DFT results

tetragonal Hf₂Nb₂Au in I4/mmm was studied in r²SCAN, where its magnitude of CQ(Nb) equals 49.9 MHz and its maximum niobium nuclear quadrupole resonance (NQR) frequency equals 8.31 MHz.
SrAg2SiSe4 in I222 was studied in r²SCAN+rVV10, where its volume equals 24.6 A^3/atom.
Within r²SCAN, tetragonal Sc₆AlSn in P4/mmm is found to have an Al magnetic moment of -0.06 μB and a Sn magnetic moment of -0.07 μB.
Within optB88-vdW, rhombohedral AuRhO₂ in R3̄m is found to have a GH of 47.98 GPa, a Hill-averaged Young's modulus of 131.9 GPa, an elastic stiffness coefficient c11 of 242.9 GPa, an elastic stiffness coefficient c12 of 113.2 GPa and an elastic stiffness coefficient c13 of 139.3 GPa.
Mg-site Al (AlMg) in monoclinic Bi₂MgO₄ in C2/m (in the growth regime where the defect forms most readily) was studied in r²SCAN with HSE06 band edges (remark: further charges may be stable), where its defect formation energy ΔHD,q (q = +1, EF = EV) equals -1.50 eV and its defect formation energy ΔHD,q (q = -1, EF = EV) equals 4.91 eV.
Within LDA, MoNi in P21/m is found to have a volume of 12.5 A^3/atom.
tetragonal MgGa in P4/mmm was studied in r²SCAN, where its magnitude of CQ(Ga) equals 14.0 MHz and its maximum gallium nuclear quadrupole resonance (NQR) frequency equals 7.00 MHz.
rhombohedral Eu₂Mn₅Al₁₂ in R3̄m was studied in r²SCAN, where its volume equals 16.9 A^3/atom.
hexagonal RbCuS in P6₃/mmc was studied in r²SCAN (remark: without LO-TO splitting), where its highest-frequency Γ mode without LO–TO splitting equals 234 cm-1.
Within r²SCAN, orthorhombic ThVB₄ in Cmmm (remark: metallic, and in good metals electrons carry most of the heat) is found to have a ratio of bulk to shear moduli (K/G) of 1.09, a compressional wave velocity of 7.55 km s⁻¹, a transverse wave speed cT of 4.84 km s⁻¹, a mean sound speed of 5.32 km s⁻¹, a θ_Debye of 712 K and a κL,min of 1.9 W/m·K.
Within r²SCAN, trigonal Fr₂BiF₆ in P3̄m1 is found to have a Vzz(Fr) of -2.65 ×10²¹ V/m², a Fr quadrupolar asymmetry parameter ηQ of 0.00, a Vzz(Bi) of 9.02 ×10²¹ V/m², a Bi quadrupolar asymmetry parameter ηQ of 0.00, a magnitude of CQ(Bi) of 92.1 MHz and a maximum bismuth nuclear quadrupole resonance (NQR) frequency of 15.3 MHz.
amorphous S-As (40 at.% As, balance S) was studied in r²SCAN+rVV10 (remark: a learned potential made the glass), where its harmonic phonon specific heat at 100 K equals 0.283 J/(g K), its harmonic phonon specific heat at 150 K equals 0.364 J/(g K), its harmonic phonon specific heat at 200 K equals 0.412 J/(g K), its harmonic phonon specific heat at 250 K equals 0.441 J/(g K), its harmonic phonon specific heat at 300 K equals 0.459 J/(g K) and its harmonic phonon specific heat at 400 K equals 0.478 J/(g K).
orthorhombic LiAgTe in Cmme was studied in HSE06, where its enthalpy of formation equals -0.62 eV per atom.
Within r²SCAN, the (110) surface of Ti2CoNi in P4/mmm is found to have a WF of 4.08 eV.
Within r²SCAN, Ga7Al in Fm-3m is found to have a DOS at EF of 0.42 per eV per atom.
orthorhombic TiTaRh in Cmcm was studied in r²SCAN, where its bare plasma frequency ωpl equals 4.32 eV, its root-mean-square Fermi velocity equals 3.63 ×10⁵ m/s, its bulk resistivity × electron mean free path equals 10.7 ×10⁻¹⁶ Ω m², its minimum plasma energy ħω_p equals 3.84 eV, its largest principal plasma frequency equals 4.96 eV and its figure of merit ρλ along the optimal transport axis equals 7.98 ×10⁻¹⁶ Ω m².